formula & space group & system & theory & remark & result \\
\hline
RbCr5S8 & C2/m & - & r²SCAN & - & bulk modulus B0 63 GPa \\
Pb2CdSnSe4 & R3m & -1.6% uniaxial strain along [0001] & MACE-MPA-0 (machine-learned potential) & - & lowest optical-branch frequency at the BZ center (negative for an imaginary mode) 38.64 cm^-1 \\
Cs2SrCaBi2 & P-4m2 & - & r2SCAN+rVV10 & - & energy above hull (E_hull) 8 meV per atom; cohesive energy (E_coh) 2.71 eV/atom; mass per unit volume 4.80 g cm⁻³; E_form (SOC) -0.891 eV/atom \\
ScNi4Ga2Al & R-3m & - & r²SCAN & - & plasma frequency 5.53 eV; r.m.s. Fermi speed 5.65 ×10⁵ m/s; ρ0λ product 9.33 ×10⁻¹⁶ Ω m²; lowest plasma frequency ωp 5.16 eV; largest principal value of ωp 5.70 eV; electrical resistivity times electron mean free path (ρ·λ) for transport along the best axis 8.74 ×10⁻¹⁶ Ω m² \\
PdAuCu3In & P3m1 & - & PET-OMat-S (machine-learned potential) & without LO-TO splitting & ω_max(Γ) 190 cm^-1 \\
FeCo4Cu3 & Pmmm & - & PBEsol & - & lattice parameter along the a axis 3.496 Å; lattice parameter b 3.575 Å; lattice parameter c 6.947 Å; mass per unit volume 9.223 g cm⁻³; average distance from each atom to its closest neighbor 2.460 Å; minimum distance from Fe to its nearest neighbors 2.469 Å \\
Au3Cu & Pm-3m & +2.4% shear strain between [110] and [001] & HSE06 & - & lowest optical-branch frequency at the BZ center (negative for an imaginary mode) 81.69 cm^-1 \\
Na2TlNpBr6 & R3 & - & r2SCAN+U & - & Tl 6s PDOS per atom integrated over occupied states 2.0; thallium 6s band centre (filled states only, valence band top at zero) -4.08 eV; Tl 6p PDOS per atom integrated over occupied states 0.7; Np 6d PDOS per atom integrated over occupied states 1.7; Np 5f PDOS per atom integrated over occupied states 4.2; neptunium 5f band centre (filled states only, valence band top at zero) -0.31 eV \\